DFT results

crystal & space group & method & result \\
\hline
ZrVO4 & C2/m & r2SCAN+U & elastic constant (C44) 39.6 GPa; elastic constant (C55) 38.2 GPa; elastic constant (C66) 28.1 GPa; elastic constant (C15) -5.9 GPa; elastic constant (C25) -20.0 GPa; elastic constant (C35) -29.9 GPa \\
RuTeSe & P21/c & DFT (r2SCAN) & elastic constant (C44) 73.9 GPa; elastic constant (C55) 60.5 GPa; elastic constant (C66) 86.5 GPa; elastic constant (C15) 14.8 GPa; elastic constant (C25) -3.3 GPa; elastic constant (C35) -3.9 GPa \\
MgRuCuZn & Pmmm & DFT (r2SCAN) & elastic constant (C44) 64.7 GPa; elastic constant (C55) 91.0 GPa; elastic constant (C66) 118 GPa \\
Ag2CdSiSe2S2 & C2 & DFT (r2SCAN) & elastic constant (C46) -1.7 GPa \\
Ni5InSi & P4/mmm & DFT (r2SCAN) & elastic constant (C11) 237 GPa; elastic constant (C12) 148 GPa; elastic constant (C13) 153 GPa; elastic constant (C33) 232 GPa; elastic constant (C44) 80.4 GPa; elastic constant (C66) 90.3 GPa \\
Ca6AuZn5 & Cmmm & DFT (r2SCAN) & elastic constant (C11) 77.4 GPa; elastic constant (C12) 14.4 GPa; elastic constant (C13) 28.3 GPa; elastic constant (C22) 76.4 GPa; elastic constant (C23) 27.0 GPa; elastic constant (C33) 62.9 GPa \\
C7H6BrN3O & P-1 & r2SCAN+rVV10 & elastic constant (C24) 3.5 GPa; elastic constant (C25) -1.7 GPa; elastic constant (C26) 12.7 GPa; elastic constant (C34) 1.0 GPa; elastic constant (C35) -7.2 GPa; elastic constant (C36) 0.4 GPa \\
Hf2Zr2C3 & C2/m & DFT (r2SCAN) & elastic constant (C44) 135 GPa; elastic constant (C55) 122 GPa; elastic constant (C66) 134 GPa; elastic constant (C15) 7.3 GPa; elastic constant (C25) 1.5 GPa; elastic constant (C35) 11.8 GPa \\
ordered Ba0.5Sr0.5As3 & Cm & r2SCAN+rVV10 & elastic constant (C44) 17.2 GPa; elastic constant (C55) 30.7 GPa; elastic constant (C66) 31.8 GPa; elastic constant (C15) -1.1 GPa; elastic constant (C25) -1.0 GPa; elastic constant (C35) 4.5 GPa \\
MgRu2O8 & P1 & r2SCAN+rVV10 & elastic constant (C11) 39.4 GPa; elastic constant (C12) 19.0 GPa; elastic constant (C13) 3.3 GPa; elastic constant (C22) 47.9 GPa; elastic constant (C23) 5.9 GPa; elastic constant (C33) 24.4 GPa \\
Rb2Sb4S7 & P2_1/c & r2SCAN+rVV10 & elastic constant (C46) 4.0 GPa \\
VNiZn & Pmmn & DFT (r2SCAN) & elastic constant (C44) 95.6 GPa; elastic constant (C55) 79.3 GPa; elastic constant (C66) 91.5 GPa \\